First-principles data

ditungsten boride (No. 140), neutral vacant boron site, B-rich growth conditions
functional: r2SCAN
ΔE_f without atomic relaxation: 2.09 eV
Δμ_tot: 0.0 μ_B

γ′-TaCo3, neutral vacant tantalum site, Ta-rich growth conditions
functional: r2SCAN
ΔE_f without atomic relaxation: 3.64 eV

barium hexafluorostannate (No. 148), neutral vacant barium site, Ba-rich growth conditions
functional: r2SCAN
ΔE_f without atomic relaxation: 16.73 eV
Δμ_tot: 2 μ_B

Ca2BiO2(AsO4) (Cmc21), neutral As vacancy, As-rich
functional: r2SCAN
ΔE_f without atomic relaxation: 12.74 eV
Δμ_tot: 1 μ_B

CaAg11Zn (No. 12), neutral vacant silver site, 8j, frac. coords. 0.17 0.18 0.35, μ_Ag at the Ag-rich limit
functional: r2SCAN
ΔE_f without atomic relaxation: 0.74 eV
Δμ_tot: 0.0 μ_B

Sc2Ni2In (P4/mbm), neutral Ni vacancy, Ni-rich
functional: r2SCAN
ΔE_f without atomic relaxation: 0.79 eV
Δμ_tot: 0.0 μ_B

Sr5Ir3O12 (No. 189), neutral vacant strontium site, strontium-rich environment, lattice site 3f at (x, y, z) = (0.28, 0, 0)
functional: r2SCAN
ΔE_f without atomic relaxation: 6.78 eV
Δμ_tot: 0.1 μ_B

ThPb3 (No. 221), neutral vacant thorium site, Th-rich growth conditions
functional: r2SCAN
ΔE_f without atomic relaxation: 1.74 eV

BaPd5 (No. 191), neutral vacant barium site, Ba-rich growth conditions
functional: r2SCAN
ΔE_f without atomic relaxation: 5.27 eV
Δμ_tot: 0.0 μ_B

half-Heusler NbIrSn, neutral vacant niobium site, Nb-rich growth conditions
functional: r2SCAN
ΔE_f without atomic relaxation: 4.78 eV
Δμ_tot: 1 μ_B

Ag2Cu2O3 (No. 141), neutral vacant copper site, Cu-rich growth conditions
functional: r2SCAN
ΔE_f without atomic relaxation: 3.18 eV

Y3NTe3 (No. 14), neutral vacant nitrogen site, N-rich growth conditions
functional: r2SCAN+rVV10
ΔE_f without atomic relaxation: 4.92 eV

ZrTi7N8 (No. 225), neutral vacant zirconium site, Zr-rich growth conditions
functional: r2SCAN
ΔE_f without atomic relaxation: 3.63 eV
Δμ_tot: 0.0 μ_B

Ni2In3 (P-3m1), neutral Ni vacancy, Ni-rich
functional: r2SCAN
ΔE_f without atomic relaxation: 0.63 eV
Δμ_tot: 0.0 μ_B

Zr3Cu4Ge2 (No. 189), neutral vacant copper site, 1a site (0, 0, 0), Cu-rich conditions
functional: r2SCAN
ΔE_f without atomic relaxation: 1.42 eV
Δμ_tot: 0.0 μ_B

Li5Tl2 (No. 166), neutral vacant thallium site, Tl-rich growth conditions
functional: r2SCAN
ΔE_f without atomic relaxation: 1.46 eV

silver(I) arsenate (No. 218), neutral vacant silver site, Ag-rich growth conditions
functional: r2SCAN
ΔE_f without atomic relaxation: 0.94 eV

Sr2CuFeO3S (No. 129), neutral vacant copper site, Cu-rich growth conditions
functional: r2SCAN
ΔE_f without atomic relaxation: 0.23 eV

La5Sn2Ge (No. 55), neutral vacant lanthanum site, 2a site (0, 0, 0), La-rich conditions
functional: r2SCAN
ΔE_f without atomic relaxation: 1.88 eV

CuInO(PO4) (Pnma), neutral O vacancy, site 4c at 0.43 0.25 0.38, O-rich
functional: r2SCAN
ΔE_f without atomic relaxation: 4.19 eV
Δμ_tot: 0.0 μ_B

Er4Rh7Ge6 (No. 229), neutral vacant germanium site, Ge-rich growth conditions
functional: r2SCAN
ΔE_f without atomic relaxation: 3.08 eV
ΔM_tot (excluding 4f moments): 0.0 μ_B

Ti2Ge3Si (No. 20), neutral vacant germanium site, 8c position, (x, y, z) = (0.24, 0.17, 0.5), germanium-rich environment
functional: r2SCAN
ΔE_f without atomic relaxation: 1.98 eV
Δμ_tot: 0.0 μ_B

Mn2Ga2Si (No. 164), neutral vacant gallium site, Ga-rich growth conditions
functional: r2SCAN
remark: ends as Mn on Ga's site beside a vacancy of Mn
ΔE_f without atomic relaxation: 1.90 eV

tetragonal gadolinium molybdate, neutral vacant oxygen site, 8f position, fractional coordinates 0.0, 0.23, 0.7, oxygen-rich environment
functional: r2SCAN
ΔE_f without atomic relaxation: 5.52 eV
Δμ_tot: 0.0 μ_B

NaCl-type yttrium monotelluride, neutral vacant tellurium site, Te-rich growth conditions
functional: r2SCAN+rVV10
ΔE_f without atomic relaxation: 4.08 eV

Pd7Se2 (No. 14), neutral vacant palladium site, 4e site (0.47, 0.6, 0.65), under Pd-rich conditions
functional: r2SCAN
ΔE_f without atomic relaxation: 0.48 eV
Δμ_tot: 0.0 μ_B

B11 TiAg, neutral vacant silver site, Ag-rich growth conditions
functional: r2SCAN
ΔE_f without atomic relaxation: 1.22 eV
Δμ_tot: 0.0 μ_B

Zr2InN MAX phase, neutral vacant nitrogen site, N-rich growth conditions
functional: r2SCAN
ΔE_f without atomic relaxation: 4.77 eV
Δμ_tot: 0.0 μ_B

Ba2CaSnSe4 (No. 10), neutral vacant calcium site, Ca-rich growth conditions
functional: r2SCAN+rVV10
ΔE_f without atomic relaxation: 6.74 eV
Δμ_tot: 0.0 μ_B

YPt2B (P6222), neutral Y vacancy, Y-rich
functional: r2SCAN
ΔE_f without atomic relaxation: 4.89 eV
Δμ_tot: 0.0 μ_B

tin triphosphide (No. 166), neutral vacant phosphorus site, P-rich growth conditions
functional: r2SCAN
ΔE_f without atomic relaxation: 1.88 eV

HfNiSi (Pnma), neutral Si vacancy, Si-rich
functional: r2SCAN
ΔE_f without atomic relaxation: 4.03 eV
Δμ_tot: 0.0 μ_B